With PBEsol+DMFT, we obtain for hexagonal Co5Fe(10-10) surface in P-62m (film thickness 3.7 Å) a Sommerfeld coefficient γ of 262.26 mJ/(mol K²).